r²SCAN run on VNb2N3 (C2/m) finished: unit cell volume (24 atoms) = 243.3 Å³
SevenNet-l3i5 (machine-learned potential) run on rhombohedral MgGeH₆ (R3̄) finished: unit cell volume (hexagonal axes) = 253.0 Å³, number of atoms in the cell = 24, volume per atom = 10.54 Å³